alpha-tellurium dioxide [P41212], O vacancy
functional: HSE
remark: further charges may be stable
(2+/0) transition level above the valence band: 1.92 eV
(2+/0) transition level below the conduction band: 2.24 eV

dysprosium iodate [P21/c], F incorporated on the O sublattice, site 4e at 0.37 0.66 0.05
functional: HSE
remark: 4f levels left out
(+/0) donor level above the valence band: 2.41 eV
(+/0) donor level below the conduction band: 2.50 eV
(0/−) acceptor level above the valence band: 2.99 eV
(0/−) acceptor level below the conduction band: 1.91 eV

InMg2AgTe4 [I-42m], Mg vacancy
functional: r2SCAN+rVV10 with HSE06 band edges
remark: further charges may be stable
(−/2−) double acceptor level above the valence band: 0.96 eV
(−/2−) double acceptor level below the conduction band: 1.10 eV

Cr2GaRbO8 [C2/m], Mg incorporated on the Ga sublattice
functional: HSE
remark: further charges may be stable
(+/−) transition level above the valence band: 0.67 eV
(+/−) transition level below the conduction band: 3.09 eV

strontium metaniobate [P21/c], O interstitial
functional: r2SCAN with HSE06 band edges
(3+/2+) triple donor level above the valence band: 0.89 eV
(3+/2+) triple donor level below the conduction band: 3.64 eV
(0/2−) transition level above the valence band: 2.59 eV
(0/2−) transition level below the conduction band: 1.94 eV

monoclinic double perovskite NbInSr2O6, Sn incorporated on the In sublattice
functional: HSE
remark: further charges may be stable
(+/−) transition level above the valence band: 4.56 eV
(+/−) transition level below the conduction band: 0.71 eV

amorphous Hf2Si2O5N2, C on O's site, mean over sites
functional: r²SCAN
remark: the same calculation in HSE06 failed its lab check in oxides; a learned potential made the glass
(0/2−) transition level above the valence band: 1.62 eV
(2+/−) transition level above the valence band: 1.33 eV
(+/2−) transition level above the valence band: 1.57 eV

Pb2BO3Br [P321], Si incorporated on the B sublattice
functional: HSE
(+/−) transition level above the valence band: 3.32 eV
(+/−) transition level below the conduction band: 0.96 eV

HgCuAgSiS4 [I-4], Mg incorporated on the Cu sublattice
functional: r2SCAN with HSE06 band edges
(+/0) donor level above the valence band: 1.45 eV
(+/0) donor level below the conduction band: 0.01 eV

BeZn3Se4 [P-43m], Se vacancy
functional: HSE
(2+/0) transition level above the valence band: 1.34 eV
(2+/0) transition level below the conduction band: 1.64 eV
(0/2−) transition level above the valence band: 2.67 eV
(0/2−) transition level below the conduction band: 0.32 eV

cuprous aluminum tetrachloride [P-42c], Cl vacancy
functional: r2SCAN with HSE06 band edges
(+/0) donor level above the valence band: 1.98 eV
(+/0) donor level below the conduction band: 2.52 eV
(0/−) acceptor level above the valence band: 2.02 eV
(0/−) acceptor level below the conduction band: 2.47 eV

Bi12TiO20 [I23], Nb on Ti's site
functional: HSE
remark: further charges may be stable
(+/0) donor level above the valence band: 3.53 eV
(+/0) donor level below the conduction band: 0.00 eV